First-principles data

[r2SCAN] K3Pt2O4 [Cmcm]: convex hull distance ΔE_hull = 0.0 meV atom⁻¹, cohesive energy of the solid = 4.02 eV atom⁻¹, crystallographic density D_x = 5.86 g cm⁻³, formation energy with SOC = -1.217 eV atom⁻¹